Formula	Space group	Functional	Result
Ir$_4$CoCu$_4$Al$_7$	Cmm2	LDA	unit cell volume (Z = 2) 411.3 Å³; volume per atom 12.85 Å³
rocksalt LuSe	-	PET-OMat-S (machine-learned potential)	unit cell volume (Z = 4) 179.0 Å³
Bi2S3	Pnma	HSE06+D3	unit cell volume (Z = 4) 470.2 Å³
ordered Al$_{0.875}$In$_{0.125}$P	P$\bar{3}$m1	MACE-MPA-0 (machine-learned potential)	unit cell volume (16 atoms) 269.7 Å³; volume per atom 16.86 Å³
SrZrO3	Pnma	SCAN	unit cell volume (20 atoms) 276.4 Å³
Mo$_2$C	Pnnm	PET-OMat-S (machine-learned potential)	unit cell volume (6 atoms) 74.77 Å³
TaNbSb$_2$O$_{10}$	Pm	r2SCAN	unit cell volume 191.8 Å³; number of formula units Z 1
Ag$_4$SiO$_4$	P4$_2$/n	r2SCAN	unit cell volume (Z = 2) 261.5 Å³